{"formula": "TiCuSi2", "sg": "P4/nmm, #129", "xc": "r2SCAN", "states at the Fermi level [per eV per atom]": 0.47}
{"formula": "Ag2CrTe4", "sg": "Imma", "xc": "r2SCAN+rVV10", "states at the Fermi level [per eV per atom]": 0.52}
{"formula": "ScZrCd6", "sg": "P-6m2, #187", "xc": "r2SCAN", "states at the Fermi level [per eV per atom]": 0.40}
{"formula": "Au3InSn2", "sg": "I4/mmm, #139", "xc": "r2SCAN", "states at the Fermi level [per eV per atom]": 0.42}
{"formula": "ZrMn4P2", "sg": "P42/mnm, #136", "xc": "r2SCAN", "states at the Fermi level [per eV per atom]": 0.67}
{"formula": "DyRhGe", "sg": "Pnma, #62", "xc": "r2SCAN", "states at the Fermi level [per eV per atom]": 0.40}
{"formula": "TiIr", "sg": "Cmcm, #63", "xc": "r2SCAN", "states at the Fermi level [per eV per atom]": 0.27}
{"formula": "ordered PdIn0.5Ga0.5", "sg": "P63/mmc, #194", "xc": "r2SCAN", "states at the Fermi level [per eV per atom]": 0.25}
{"formula": "Zr3CoNiCuAl3", "sg": "P-6", "xc": "r2SCAN", "states at the Fermi level [per eV per atom]": 0.26}
{"formula": "CaY2Cu9", "sg": "R-3m, #166", "xc": "r2SCAN", "states at the Fermi level [per eV per atom]": 0.57}
{"formula": "Ti3Zn4Al2", "sg": "C2/m, #12", "xc": "r2SCAN", "states at the Fermi level [per eV per atom]": 0.54}
{"formula": "Co6BP", "sg": "C2, #5", "xc": "r2SCAN", "states at the Fermi level [per eV per atom]": 0.58}
{"formula": "La3Pd2Al7", "sg": "R-3m, #166", "xc": "r2SCAN", "states at the Fermi level [per eV per atom]": 0.44}
{"formula": "TbGa3", "sg": "P63/mmc, #194", "xc": "r2SCAN", "states at the Fermi level [per eV per atom]": 0.25}
{"formula": "Ca2Pt", "sg": "P-62m", "xc": "r2SCAN", "states at the Fermi level [per eV per atom]": 0.38}
{"formula": "Y6Te2Se", "sg": "C2/m", "xc": "r2SCAN+rVV10", "states at the Fermi level [per eV per atom]": 0.55}
{"formula": "MgMn4P2", "sg": "Cmmm, #65", "xc": "r2SCAN", "states at the Fermi level [per eV per atom]": 0.28}
{"formula": "SrSc4In5", "sg": "P4/mmm", "xc": "r2SCAN", "states at the Fermi level [per eV per atom]": 0.63}
{"formula": "Hf8Sb2As", "sg": "C2/m, #12", "xc": "r2SCAN", "states at the Fermi level [per eV per atom]": 0.63}
{"formula": "MnPtSi", "sg": "P-6m2", "xc": "r2SCAN", "states at the Fermi level [per eV per atom]": 0.36}
{"formula": "CaAu5Al2", "sg": "Immm, #71", "xc": "r2SCAN", "states at the Fermi level [per eV per atom]": 0.31}
{"formula": "TiAuIn", "sg": "P63/mmc", "xc": "r2SCAN", "states at the Fermi level [per eV per atom]": 0.42}
{"formula": "Ni6GeSb", "sg": "P4/mmm, #123", "xc": "r2SCAN", "states at the Fermi level [per eV per atom]": 0.45}
{"formula": "PuCu2", "sg": "Imma, #74", "xc": "r2SCAN", "states at the Fermi level [per eV per atom]": 0.72}
{"formula": "LaCm4N5", "sg": "I4, #79", "xc": "r2SCAN", "states at the Fermi level [per eV per atom]": 0.031}
{"formula": "Co4Ni15Ir", "sg": "P4/mmm, #123", "xc": "r2SCAN", "states at the Fermi level [per eV per atom]": 1.05}
{"formula": "MnNiRuAl", "sg": "F-43m, #216", "xc": "r2SCAN", "states at the Fermi level [per eV per atom]": 0.25}
{"formula": "Y3Rh6Si5", "sg": "Pmmn, #59", "xc": "r2SCAN", "states at the Fermi level [per eV per atom]": 0.37}
{"formula": "NiPtBi4", "sg": "P21/c, #14", "xc": "r2SCAN+rVV10", "states at the Fermi level [per eV per atom]": 0.33}
{"formula": "La3Pt2Sn4", "sg": "C2/m, #12", "xc": "r2SCAN", "states at the Fermi level [per eV per atom]": 0.59}
{"formula": "Sr4SbAs2", "sg": "I-42d, #122", "xc": "r2SCAN+rVV10", "states at the Fermi level [per eV per atom]": 0.84}
{"formula": "CaYZn2", "sg": "P4/mmm, #123", "xc": "r2SCAN", "states at the Fermi level [per eV per atom]": 0.48}